| Crystal | Space group | Theory | Result |
|---|---|---|---|
| La2Cu4Al5 | Fmmm, no. 69 | DFT (r2SCAN) | real part of the dielectric constant at a wavelength of 633 nm -0.75; imaginary part of the dielectric function at 633 nm 26 |
| VRu2Ir | P1 | DFT (r2SCAN) | real part of the dielectric constant at a wavelength of 633 nm 7.4; imaginary part of the dielectric function at 633 nm 48 |
| LaCoSi3 | I4mm, no. 107 | DFT (r2SCAN) | real part of the dielectric constant at a wavelength of 633 nm 3.6; imaginary part of the dielectric function at 633 nm 25 |
| ZrTa2B6 | P6/mmm, no. 191 | DFT (r2SCAN) | real part of the dielectric constant at a wavelength of 633 nm -11; imaginary part of the dielectric function at 633 nm 15 |
| TaMoFe4 | F-43m, no. 216 | DFT (r2SCAN) | real part of the dielectric constant at a wavelength of 633 nm 3.0; imaginary part of the dielectric function at 633 nm 32 |
| TiNiZnAl | F-43m, no. 216 | DFT (r2SCAN) | real part of the dielectric constant at a wavelength of 633 nm 4.6; imaginary part of the dielectric function at 633 nm 16 |
| MgIr | Pm-3m, no. 221 | DFT (r2SCAN) | real part of the dielectric constant at a wavelength of 633 nm -8.7; imaginary part of the dielectric function at 633 nm 4.6 |
| YNi4Sn | F-43m, no. 216 | DFT (r2SCAN) | real part of the dielectric constant at a wavelength of 633 nm 5.1; imaginary part of the dielectric function at 633 nm 20 |
| Y2Ni3Si5 | Ibam, no. 72 | DFT (r2SCAN) | real part of the dielectric constant at a wavelength of 633 nm 3.8; imaginary part of the dielectric function at 633 nm 18 |
| Sr2AuGa3 | P-6m2 | DFT (r2SCAN) | real part of the dielectric constant at a wavelength of 633 nm 7.0; imaginary part of the dielectric function at 633 nm 19 |
| AuZnSn2 | R3m, no. 160 | DFT (r2SCAN) | real part of the dielectric constant at a wavelength of 633 nm -20; imaginary part of the dielectric function at 633 nm 28 |
| ScPdB4 | Pbam, no. 55 | DFT (r2SCAN) | real part of the dielectric constant at a wavelength of 633 nm 4.7; imaginary part of the dielectric function at 633 nm 13 |
| Y2Ag2Si3 | Cmcm, no. 63 | DFT (r2SCAN) | real part of the dielectric constant at a wavelength of 633 nm 7.3; imaginary part of the dielectric function at 633 nm 22 |
| U2Ru3Be | R-3m | DFT (r2SCAN) | imaginary part of the dielectric function at 633 nm 40 |
| Ba2ZnSi | P21/m, no. 11 | DFT (r2SCAN) | real part of the dielectric constant at a wavelength of 633 nm 3.9; imaginary part of the dielectric function at 633 nm 11 |
| VRh3 | Pm-3m, no. 221 | DFT (r2SCAN) | real part of the dielectric constant at a wavelength of 633 nm -7.5; imaginary part of the dielectric function at 633 nm 76 |
| PdSnTe3 | P21/m | r²SCAN+rVV10 | real part of the dielectric constant at a wavelength of 633 nm -1.8; imaginary part of the dielectric function at 633 nm 26 |
| ScPtAl2 | Cmcm, no. 63 | DFT (r2SCAN) | real part of the dielectric constant at a wavelength of 633 nm -2.7; imaginary part of the dielectric function at 633 nm 19 |
| Rh2TaSn | I4/mmm, no. 139 | DFT (r2SCAN) | real part of the dielectric constant at a wavelength of 633 nm 11; imaginary part of the dielectric function at 633 nm 19 |
| Zr3Ir2CuZn2Al | Amm2, no. 38 | DFT (r2SCAN) | real part of the dielectric constant at a wavelength of 633 nm 0.01; imaginary part of the dielectric function at 633 nm 24 |
| RhZnIn | P-62m, no. 189 | DFT (r2SCAN) | real part of the dielectric constant at a wavelength of 633 nm -5.5; imaginary part of the dielectric function at 633 nm 20 |
| Li4CeCu3F12 | Im-3, no. 204 | r²SCAN+U | real part of the dielectric constant at a wavelength of 633 nm 2.6; imaginary part of the dielectric function at 633 nm 0.11 |
| Sc6Ag5In | Cmmm | DFT (r2SCAN) | real part of the dielectric constant at a wavelength of 633 nm -0.75; imaginary part of the dielectric function at 633 nm 9.2 |
| Y6Pd13Al4 | Im-3m, no. 229 | DFT (r2SCAN) | real part of the dielectric constant at a wavelength of 633 nm -4.6; imaginary part of the dielectric function at 633 nm 15 |